First-principles data

[PBE+U] orthorhombic K2NiAlF7 (Imma, No. 74): unit cell volume = 614.7 Å³, number of atoms in the cell = 44
[PET-OMat-S+D3(BJ) (machine-learned potential)] rhombohedral Cd4S3Se (R3m, No. 160): unit-cell volume (hexagonal axes) = 1249 Å³, number of formula units Z = 6
[SevenNet-l3i5 (machine-learned potential)] tetragonal NbAl (P4/mmm, No. 123): cell volume = 33.70 Å³, number of formula units Z = 1, volume per atom = 16.85 Å³
[r²SCAN] monoclinic ScMg5Pd6 (P2/m, No. 10): volume of the conventional unit cell (Z = 1) = 193.3 Å³
[HSE06] monoclinic zirconium tetrafluoride (P21/c, No. 14): volume of the unit cell = 241.6 Å³, number of atoms in the cell = 20
[r²SCAN] Ni2NbAl (Fm-3m): volume of the conventional unit cell (16 atoms) = 210.4 Å³, volume per atom = 13.15 Å³
[r2SCAN+rVV10] rock-salt RbI (Fm-3m): volume of the unit cell = 391.8 Å³, number of atoms in the cell = 8, volume per atom = 48.97 Å³
[PBE] Sc2IrPd (Fm-3m): volume of the conventional unit cell (Z = 4) = 279.2 Å³